## Te₂Ti in Fd3̄m
GGA-PBEsol results
unit cell volume (48 atoms): 1259 Å³

## CaISn in R3̄m
r2SCAN+rVV10 results
volume of the conventional unit cell (hexagonal axes): 631.3 Å³
number of formula units Z: 6

## Ba₂O₁₂V₃Zr₂ in R3̄
GGA-PBEsol results
unit cell volume (hexagonal axes): 688.8 Å³
number of atoms in the cell: 57

## Hf6AlGaN2 in Amm2
PET-OMat-S (machine-learned potential) results
volume of the conventional unit cell: 332.9 Å³
number of formula units Z: 2

## B₄MoTi₃ in Pm
r²SCAN results
conventional cell volume (8 atoms): 83.28 Å³

## Sr2CaPt2 in Immm
r²SCAN results
volume of the unit cell (10 atoms): 277.9 Å³

## Hg₂In₂Sr in I4/mmm
GGA-PBEsol results
conventional cell volume (Z = 2): 264.7 Å³

## CaAuZn in Pnma
PET-OMAD-S (machine-learned potential) results
cell volume: 246.1 Å³
number of atoms in the cell: 12

## CdTe₂Zn in R3m
PET-MAD-S 1.6 (machine-learned potential) results
cell volume (hexagonal axes): 381.1 Å³
number of atoms in the cell: 12

## C₆SiTa₅V₂ in R3m
SevenNet-l3i5 (machine-learned potential) results
cell volume V (hexagonal axes, 42 atoms): 478.2 Å³
volume per atom: 11.39 Å³

## Mo₇O₄₈Sc₁₆Te in Fmmm
r2SCANh results
conventional cell volume: 3341 Å³
number of formula units Z: 4

## antifluorite Li₂S
GGA-PBEsol results
volume of the unit cell (Z = 4): 180.9 Å³
volume per atom: 15.07 Å³

## CaMgS₂ in R3̄m
MACE-MPA-0 (machine-learned potential) results
cell volume V (hexagonal axes, Z = 3): 245.5 Å³
volume per atom: 20.46 Å³

## Ag₂Li in P6/mmm
GGA-PBE results
unit cell volume (Z = 1): 54.12 Å³

## C₈Si₅Ta₃ in P4̄
rSCAN results
unit cell volume (16 atoms): 187.7 Å³

## BeCd₂SeTe₂ in Imm2
GGA-PBEsol results
conventional cell volume: 333.6 Å³
number of atoms in the cell: 12